Calculated properties

Task: estimate the DFT-r2SCAN result for ZrMnSi (Pnma).
Answer: luminous transmittance in daylight (10 nm film) 22 %, −ε1/ε2 at 633 nm 0.00, R(633 nm) 51 %, polarization contrast in reflectance at 633 nm 10 points, average interband ε2 from 800 to 2500 nm 35.3 and mean absorption cross section per unit volume of a small sphere in water at wavelengths from 700 to 1350 nm 4.5 μm² per μm³